DFT results

Ag2SeF6 in C2/m
functional: r2SCAN
B$_0$: 29 GPa